DFT results

B19 TiPt in Pmma / PBEsol / conventional cell volume (Z = 2): 60.37 Å³
tetragonal Sr<sub>3</sub>Fe<sub>2</sub>O<sub>4</sub>Cl<sub>2</sub> in I4/mmm / HSE06 / cell volume (Z = 2): 357.4 Å³
Mn2CoNi in Pmmm / PBEsol / conventional cell volume (4 atoms): 42.55 Å³
TaAl2W3 in P4/mmm / HSE06 / unit cell volume: 94.19 Å³ / number of atoms in the cell: 6
Y3PdNiCuAl3 in P-6 / HSE06 / unit cell volume (9 atoms): 172.4 Å³
orthorhombic TiNbAl<sub>6</sub> in Cmmm / r2SCAN-L / unit-cell volume (Z = 2): 249.3 Å³ / volume per atom: 15.58 Å³
monoclinic RbCaScS<sub>3</sub> in P2<sub>1</sub>/m / r2SCAN+rVV10 / unit cell volume (12 atoms): 287.3 Å³
TaSbO5 in Pm / PBEsol / unit-cell volume (7 atoms): 96.18 Å³
CsRh6Al4Bi2 in P4/mmm / r²SCAN / volume of the conventional unit cell (Z = 1): 253.8 Å³ / volume per atom: 19.52 Å³
monoclinic SrLaTiTaO<sub>4</sub>N<sub>2</sub> in P2<sub>1</sub> / HSE06 / unit-cell volume (Z = 2): 251.8 Å³
tetragonal PbTh<sub>2</sub>N<sub>2</sub> in I4/mmm / r²SCAN / cell volume: 240.7 Å³ / number of atoms in the cell: 10
PdPtZnAl in F-43m / r²SCAN / cell volume V (16 atoms): 226.2 Å³
tetragonal Ba<sub>2</sub>Cd<sub>2</sub>As<sub>2</sub>O in I4/mmm / r²SCAN / volume of the unit cell (Z = 2): 362.7 Å³
normal spinel Mg<sub>2</sub>TiO<sub>4</sub> / r²SCAN / volume of the unit cell (56 atoms): 586.7 Å³
tetragonal Rb<sub>2</sub>Sn<sub>2</sub>O<sub>5</sub> in P4/mmm / SevenNet-0 (machine-learned potential) / volume of the unit cell: 152.7 Å³ / number of atoms in the cell: 9 / volume per atom: 16.96 Å³
hexagonal Ga<sub>2</sub>ScB<sub>3</sub>N<sub>6</sub> in P-62m / HSE06+D3 / volume of the unit cell (Z = 1): 168.6 Å³ / volume per atom: 14.05 Å³
zinc-blende ZnS in F-43m / PET-OMAD-S (machine-learned potential) / volume of the conventional unit cell (Z = 4): 153.8 Å³ / volume per atom: 19.22 Å³
cubic RuFeCoGa in F-43m / r²SCAN / cell volume: 199.7 Å³ / number of atoms in the cell: 16 / volume per atom: 12.48 Å³
hexagonal AlB<sub>4</sub>O<sub>6</sub>N in P6<sub>3</sub>mc / r²SCAN / volume of the conventional unit cell: 180.7 Å³ / number of formula units Z: 2 / volume per atom: 7.530 Å³
cubic CsPdCl<sub>3</sub> in Pm-3m / r2SCAN+rVV10 / cell volume (Z = 1): 123.0 Å³
triclinic BaB<sub>2</sub>SiS<sub>6</sub> in P1 / HSE06 / volume of the conventional unit cell: 193.0 Å³ / number of formula units Z: 1
ZrMnCo₃Cu in R3m / PBEsol / unit cell volume (hexagonal axes): 223.5 Å³ / number of atoms in the cell: 18 / volume per atom: 12.42 Å³
RbBi(CO3)2 in P21 / rev-vdW-DF2 / cell volume V: 286.0 Å³ / number of atoms in the cell: 20
monoclinic GeSnO<sub>4</sub> in C2 / r²SCAN / unit-cell volume: 451.2 Å³ / number of formula units Z: 4 / volume per atom: 18.80 Å³